Computed values

## BBa$_3$O$_7$P (space group P6$_3$mc)
r2SCAN shifted to the HSE06 gap results
long-wavelength refractive index: 1.71
electronic part of the relative permittivity (ε$_{el}$): 2.93
index of refraction n for 589 nm light: 1.73
long-wavelength Δn: 0.015
birefringence at 589 nm: 0.016
constringence: 59

## Cu$_4$Ge$_4$Sc$_3$ (space group Immm)
phonons alone in r2SCAN, at 300 K results
electron λ$_{mfp}$ (300 K, r2SCAN): 16.1 nm

## Ir$_3$Mo (space group Pmmn)
r²SCAN results
electric field gradient V$_{zz}$ at Mo: 1.92 ×10²¹ V/m²
magnitude of e²qQ/h at the Mo site: 1.02 MHz
highest ν$_{NQR}$(Mo): 0.306 MHz

## AlFeH$_6$Na (space group P312), -0.75% biaxial strain parallel to (0001)
TASK results
remark: doubtful
directionally averaged hole effective mass (harmonic mean): 6.689 m0

## SrAlGeF (space group P4/nmm)
HSE06 with spin–orbit coupling results
300 K intrinsic carrier concentration: 5.1e+19 cm^-3
600 K intrinsic carrier concentration: 9.5e+19 cm^-3
900 K intrinsic carrier concentration: 1.4e+20 cm^-3

## Al$_2$As$_3$In (space group Cc), hole carriers
r2SCAN with spin–orbit coupling results
thermoelectric power (TEP) at 300 K with doping of 1e+18 per cubic centimetre: 484 μV/K
thermoelectric power (TEP) at 300 K with doping of 1e+19 per cubic centimetre: 291 μV/K
thermoelectric power (TEP) at 300 K with doping of 1e+20 per cubic centimetre: 131 μV/K
thermoelectric power (TEP) at 300 K with doping of 1e+21 per cubic centimetre: 49 μV/K

## Ge$_3$Mo$_5$ (space group I4/mcm)
r²SCAN results
ε$_2$ at 3 eV excluding the intraband (Drude) term: 21
ε$_2$ at 5 eV excluding the intraband (Drude) term: 12

## elpasolite Cs$_2$F$_6$GaK
HSE06 results
theoretical VBM–CBM gap: 8.69 eV

## Ag$_5$Cl$_2$S$_4$V (space group Amm2)
r²SCAN results
K/G: 6.40
longitudinal wave speed c$_L$: 3.53 km/s
v$_t$: 1.27 km/s
average speed of sound: 1.44 km/s
Debye temperature θ$_D$: 154 K
minimum lattice contribution to the thermal conductivity: 0.43 W/mK

## Ag$_5$Al$_4$ (space group I4/mmm)
r²SCAN results
DOS within ~0.4 eV of E$_F$: 0.321 states/eV per atom

## Cd$_3$Mg$_2$Se$_5$ (space group I-4m2)
HSE06 results
bulk elastic modulus: 50 GPa

## C$_{14}$H$_{14}$N$_4$O$_6$ (space group P-1)
TPSSh results
theoretical VBM–CBM gap: 2.97 eV

## Mo$_3$Nb$_4$Ru (space group Pmmm)
BLYP results
DOS within ~0.4 eV of E$_F$: 0.625 states/eV per atom

## BaCr2S3 (space group Cmcm)
r²SCAN results
remark: may be too low, without LO-TO splitting
highest phonon frequency ω$_{max}$: 412 cm⁻¹

## As$_2$CuGa$_3$Te$_2$ (space group P-4m2), hole carriers
HSE06 with spin–orbit coupling results
thermoelectric power (TEP) at 900 K with doping of 1e+18 per cubic centimetre: 488 μV/K
thermoelectric power (TEP) at 900 K with doping of 1e+19 per cubic centimetre: 418 μV/K
thermoelectric power (TEP) at 900 K with doping of 1e+20 per cubic centimetre: 243 μV/K
thermoelectric power (TEP) at 900 K with doping of 1e+21 per cubic centimetre: 113 μV/K

## amorphous Al2O3, Pb on Al's site, mean over sites
HSE06 results
remark: this method failed its lab check; a learned potential made the glass
(+1/0) charge transition level above the VBM: 2.24 eV
(+1/0) charge transition level below the CBM: 3.22 eV
(0/-1) charge transition level above the VBM: 1.91 eV
(0/-1) charge transition level below the CBM: 3.55 eV
(+1/-1) charge transition level above the VBM: 2.08 eV
(+1/-1) charge transition level below the CBM: 3.39 eV

## B$_6$Ba$_7$O$_{18}$Sn (space group R-3)
r²SCAN results
phonon frequency ω of the mode with the highest Raman intensity: 331 cm⁻¹
percent area of the most intense Raman band: 22
Raman scattering efficiency S of the strongest mode: 43 ×10⁻⁹ per cm per sr
Raman efficiency summed over all modes: 200 ×10⁻⁹ per cm per sr
average ion-clamped dielectric constant: 3.11

## CeAc3O6 (space group R-3)
HSE06 results
theoretical smallest direct band-gap energy E$_g$,dir: 1.87 eV

## Ac(111) (Fm-3m) on top of KNdTe$_2$(0001) (R-3m)
r2SCAN+rVV10 results
shortest interatomic distance across the interface: 3.61 Å
interface dipole potential step ΔV: 1.97 eV

## AsF$_6$KPb (space group P3)
r2SCAN+rVV10 results
effective mass of conduction electrons within the a–b plane: 1.5 m0
electron effective mass along [001]: 0.92 m0

## N$_2$TaTi (space group P-6m2)
r²SCAN results
average volume per atom: 10.3 Å³ per atom

## Cu$_3$GeZn$_2$ (space group R-3m), lattice fixed to that of Mg$_2$Cu$_3$Ge
r2SCAN+SOC results
theoretical VBM–CBM gap: 0.00 eV

## ScNi3Al9 (space group R32)
r²SCAN results
remark: metallic, and in good metals electrons carry most of the heat
K/G: 1.33
longitudinal wave speed c$_L$: 7.80 km/s
v$_t$: 4.78 km/s
average speed of sound: 5.28 km/s
Debye temperature θ$_D$: 631 K
minimum lattice contribution to the thermal conductivity: 1.6 W/mK

## Ba8RhPdPt2 (space group Cmmm)
r²SCAN results
ρ × λ (worst axis): 61.5 ×10⁻¹⁶ Ω m²

## β-hafnium nitride bromide, hole carriers
HSE06 with spin–orbit coupling results
thermoelectric power (TEP) at 900 K with doping of 1e+18 per cubic centimetre: 650 μV/K
thermoelectric power (TEP) at 900 K with doping of 1e+19 per cubic centimetre: 452 μV/K
thermoelectric power (TEP) at 900 K with doping of 1e+20 per cubic centimetre: 258 μV/K
thermoelectric power (TEP) at 900 K with doping of 1e+21 per cubic centimetre: 93 μV/K

## MoNbTaV (space group F-43m)
r2SCAN with spin–orbit coupling results
orbital moment μ$_L$ of Nb with magnetisation parallel to [1 −1 1]: -0.010 μ_B
orbital moment μ$_L$ of Nb with magnetisation parallel to [110]: -0.005 μ_B

## GaInPt (space group Pnma)
r²SCAN results
DOS(E$_F$): 0.38 per eV per atom

## Al$_3$Rh$_2$ (space group I4/mmm)
r²SCAN results
average volume per atom: 13.7 Å³ per atom

## C11H16N2O6Zn (space group P1), electrons
r2SCAN with spin–orbit coupling results
remark: The electrons are so heavy that they may hop rather than move in bands, which the calculation assumes
maximum power factor per unit relaxation time (PF/τ) at 300 K: 5.9 ×10¹⁰ W/(m K² s)
maximum power factor per unit relaxation time (PF/τ) at 600 K: 4.8 ×10¹⁰ W/(m K² s)
maximum power factor per unit relaxation time (PF/τ) at 900 K: 3.8 ×10¹⁰ W/(m K² s)

## MgNi$_7$ (space group Fm-3m)
EAM (force field) results
average volume per atom: 12.7 Å³ per atom

## CuPZr$_2$ (space group Amm2)
GAM results
DOS within ~0.2 eV of E$_F$: 0.591 states/eV per atom
Fermi velocity averaged over the Fermi surface: 3.774 10⁵ m/s
ħω_p (directional average): 3.783 eV
directionally averaged resistivity–mean free path product: 13.91 10⁻¹⁶ Ω m²

## NPtTiZr$_2$ (space group P4/mmm)
r²SCAN results
number of 2p electrons per nitrogen atom in filled states: 4.1
N 2p-band center vs. E$_F$ (occupied states): -5.20 eV